Computed values

r2SCAN meta-GGA gives Nb$_{78}$Ge$_{22}$ amorphous alloy (remark: a learned potential made the glass) a Kubo-Greenwood resistivity at 300 K of 155 μΩ cm. r2SCAN meta-GGA predicts that W$_{61}$Ni$_{39}$ amorphous alloy (remark: a learned potential made the glass; some cells are partly ordered) has a Kubo-Greenwood resistivity at 300 K of 137 μΩ cm.